Calculated properties

Within r²SCAN+U+rVV10, Cs2VBr2Cl4 (space group No. 139) is found to have a Curie temperature (Tc) of 2.4 K, a mean-field critical temperature of 3.2 K, a Curie-Weiss temperature θ_CW of 3.2 K, a magnon band width of 3.6 meV, a spin wave stiffness D of 13 meV Å² and an exchange stiffness coefficient of 0.02 pJ/m.
Within DFT-r2SCAN, Au3Sn3Sb (space group No. 11) is found to have an average Bader charge of Au of -0.75 e, an average Bader charge of Sn of 0.68 e and an average Bader charge of Sb of 0.20 e.
Cu3Ag3Zn2 (space group No. 38) was studied in DFT-r2SCAN, where its formation enthalpy equals 0.0 eV per atom.
Within r²SCAN shifted to the HSE06 gap, A-type dieuropium trioxide is found to have a refractive index in the long-wavelength limit of 2.15, a high-frequency dielectric constant of 4.64, an optical constant n at 589 nm of 2.26, a static electronic birefringence of 0.022, a refractive-index anisotropy at 589 nm of 0.006 and an Abbe number of 11. Experiment gives Eu2O3 (C2/m) a refractive index of 2.07 (at 589 nm, 7-coordinate polymorph). Experiment gives Eu2O3 (Ia-3) an electronic permittivity of 4.4 (square of refractive index).
Within optB86b-vdW, Al7P6As (space group R3m) (remark: doubtful: it includes the strain energy of another functional's geometry) is found to have a formation enthalpy of -0.6 eV per atom.
Within DFT-r2SCAN, LaAsO3 (space group R3m) is found to have an average Bader charge of La of 2.22 e, an average Bader charge of As of 1.71 e and an average Bader charge of O of -1.31 e.
SiAsTe3 (space group No. 148) was studied in HSE06 + SOC, where its σ/τ (undoped, 600 K) equals 0.0013 ×10¹⁸ per Ω m s and its σ/τ (undoped, 900 K) equals 0.043 ×10¹⁸ per Ω m s.
Within r²SCAN+rVV10 shifted to the HSE06 gap, Na4Sc3CrTe8 (space group No. 166) is found to have a calculated offset of the absorption onset above the band gap of 0.39 eV, a direct-transition absorption onset at α = 10 × 10⁴ cm⁻¹ of 1.97 eV, an α at 589 nm (direct transitions only) of 11 per μm and a theoretical maximum power conversion efficiency of a 0.5 μm thick solar cell from direct absorption of 18.5 %.
Within r²SCAN+rVV10, Li3CePa2Te6 (space group No. 12) is found to have an atomic volume of 29 A^3/atom.
Sn3GeS4 (space group No. 146) was studied in r²SCANh, where its high-frequency dielectric constant equals 8.23, its min ω_opt(Γ) equals 59 1/cm and its maximum zone-center phonon frequency with LO-TO splitting equals 314 1/cm.
Within DFT-r2SCAN, CaMg5 (space group No. 191) is found to have an electron population outside the atomic regions per formula unit of 4.22.
CS2 (space group Cmce) was studied in rev-vdW-DF2, where its atomic volume equals 25 A^3/atom.
Na3Os2Sb5 (space group P-1) was studied in DFT-r2SCAN, where its ρ equals 6.05 g/cm3, its formation energy ΔE_cp relative to the most competing phases equals 154 meV per atom, its energy of cohesion equals 3.36 eV per atom and its total DOS at the Fermi energy equals 0.25 per eV per atom.
Within DFT-r2SCAN, PdGa4Al (space group No. 140) is found to have a colour parameter L* of 87, a CIELAB a* of 0.00, a CIE 1976 b* coordinate of -2 and a chroma (C*_ab) of 2.
Within DFT-r2SCAN, HoFe2B2 (space group No. 139) is found to have an unscreened plasma frequency of 3.95 eV, a square root of the mean-square Fermi velocity of 4.99 ×10⁵ m/s, a ρ_0 × λ of 17.4 ×10⁻¹⁶ Ω m², a smallest principal plasma frequency of 3.51 eV, a largest principal plasma frequency of 4.70 eV and a ρλ along the most favorable axis of 14.1 ×10⁻¹⁶ Ω m².
Within DFT-r2SCAN, VCrSi4 (space group No. 12) is found to have a reflectivity at 450 nm of 48 %, a reflectivity at 550 nm of 45 %, a reflectivity at 633 nm of 42 % and a reflectivity at 650 nm of 41 %.
YMnO3 (space group P63cm) (at 300 K) was studied in r²SCAN+U, where its phonon frequency below which 50% of the heat is carried equals 66 1/cm and its phonon frequency below which 90% of the heat is carried equals 133 1/cm.
Within DFT-r2SCAN, La2TaPt3Si4 (space group No. 115) is found to have an electric field gradient V_zz at La of 2.73 ×10²¹ V/m², a lanthanum electric field gradient (EFG) asymmetry parameter of 0.82, an abs(C_Q) for La of 13.6 MHz and a highest nuclear quadrupole resonance frequency of lanthanum of 2.70 MHz.
ScMnCo2Si2 (space group No. 11) (double counting: fixed, bands: r2scan, kelvin: 600) was studied in r²SCAN+DMFT at 600 K with a fixed double counting, where its resistivity change with the assumed scattering rate scaled by 0.1 equals 1 %, its DMFT power factor in the paramagnetic state at 600 K equals 1.5 μW/(cm K²) and its paramagnetic DMFT electronic thermal conductivity at 600 K equals 6.0 W/(m·K).
Ba5Al5Sb (space group No. 187) was studied in DFT-r2SCAN, where its N(E_F) with SOC equals 0.19 per eV per atom.
Within DFT-r2SCAN, Cu3Ir4O12 (space group No. 204) is found to have a Curie-Weiss temperature θ_CW of 182 K.
chalcopyrite BeSnAs2 (space group I-42d) was studied in a model fitted to full electron-phonon transport (PBEsol, on bands fitted to HSE06's, with spin-orbit coupling), where its p-type PF_max (averaged over directions, model fitted to full electron-phonon matrix elements) equals 21 μW/(cm K²) and its highest direction-averaged electron power factor (PF), modelled by a fit to full matrix elements equals 20 μW/(cm K²).
Sr6Rh2Ag (space group No. 162) was studied in DFT-r2SCAN, where its electric field gradient V_zz at Ag equals -0.17 ×10²¹ V/m² and its silver electric field gradient (EFG) asymmetry parameter equals 0.00.
Fm-3m RbCl(100) on P-421m BaS3(001) was studied in r²SCAN+rVV10 with HSE06 band edges, where its valence band lineup (RbCl measured from BaS3) equals -1.02 eV and its conduction band lineup (RbCl measured from BaS3) equals 2.82 eV.
Cs3AlTe3 (space group P21/c) (at 300 K) was studied in r²SCAN+rVV10, where its frequency at which the normalised accumulated lattice thermal conductivity for 100 nm crystallites reaches 50% equals 17 1/cm and its frequency at which the normalised accumulated lattice thermal conductivity for 100 nm crystallites reaches 90% equals 71 1/cm.
LiAl2B6 (space group P6/mmm) was studied in PET-OMAD-S (machine-learned potential), where its atomic volume equals 8 A^3/atom.
Ta2Co2Rh (space group No. 127) was studied in DFT-r2SCAN, where its magnon band width equals 393 meV, its highest magnon speed equals 110 km s⁻¹ and its min. magnon speed equals 48 km s⁻¹.
Within r²SCAN + SOC, AuInS2 (space group P63/mmc) (remark: The undoped crystal's own electrons and holes change the coefficient by 10 μV/K or more up to 10¹⁸ per cm³ at 900 K, and the second set's often at heavier doping and lower temperature too. Those values hang on the gap, and on giving electrons and holes the same relaxation time. r2SCAN usually makes a gap too narrow. HSE06 gives these bands a gap of 1.82 eV) is found to have a σ/τ (undoped, 900 K) of 0.0065 ×10¹⁸ per Ω m s.
SrLaAgSe3 (space group No. 62) was studied in r²SCAN+rVV10, where its m_e* (DOS) equals 1.5 m_e, its N_c at 300 K equals 4.8e+19 cm⁻³, its energy difference between the first and second conduction bands equals 0.00 eV, its hole effective mass equals 1.0 m_e, its m*_DOS,h equals 1.4 m_e and its VB effective density of states at 300 K equals 4.3e+19 cm⁻³.
Li2RhF6 (lithium hexafluororhodate(IV)) (space group No. 136) was studied in DFT-r2SCAN, where its Curie-Weiss temperature θ_CW equals -0.64 K.
S-site N in Cu2ZnIn2S5 (space group No. 8) (site 2a at 0.3 0 0.53, in the growth that favours it most) was studied in r²SCAN with HSE06 band edges, where its defect formation energy ΔH_D,q (q = 0, E_F = E_V) equals 2.42 eV and its defect formation energy ΔH_D,q (q = -1, E_F = E_V) equals 2.51 eV.
La2Cu7Zn2Al (space group P2/m) was studied in DFT-r2SCAN, where its unscreened plasma frequency equals 4.22 eV, its square root of the mean-square Fermi velocity equals 4.83 ×10⁵ m/s, its ρ_0 × λ equals 14.2 ×10⁻¹⁶ Ω m², its smallest principal plasma frequency equals 3.52 eV, its largest principal plasma frequency equals 5.17 eV and its ρλ along the most favorable axis equals 9.98 ×10⁻¹⁶ Ω m².